Calculated properties

CsAuTe (space group Pmma)
functional: r2SCAN
dn_avg/dP: 134.76 10⁻³ per GPa
highest photoelastic stress coefficient: 422.23 per TPa
largest longitudinal-mode acousto-optic figure of merit: 1861.77 10⁻¹⁵ s³/kg
max. Brillouin FOM (n⁷p²/ρv): 6026 10⁻⁹ m² s/kg

KClO3 phase II (space group R3m)
functional: r2SCAN
dn_avg/dP: 31.14 10⁻³ per GPa
highest photoelastic stress coefficient: 9.2 per TPa
largest longitudinal-mode acousto-optic figure of merit: 28.55 10⁻¹⁵ s³/kg

LiBeP (space group P4/nmm)
functional: r²SCAN+rVV10
dn_avg/dP: 7.18 10⁻³ per GPa
highest photoelastic stress coefficient: 48.06 per TPa
largest longitudinal-mode acousto-optic figure of merit: 6.46 10⁻¹⁵ s³/kg
max. Brillouin FOM (n⁷p²/ρv): 1084 10⁻⁹ m² s/kg

spinel MgIn2O4 (space group Fd-3m)
functional: r2SCAN
dn_avg/dP: -2.36 10⁻³ per GPa
highest photoelastic stress coefficient: 3.5 per TPa
largest longitudinal-mode acousto-optic figure of merit: 1.19 10⁻¹⁵ s³/kg
max. Brillouin FOM (n⁷p²/ρv): 23.0 10⁻⁹ m² s/kg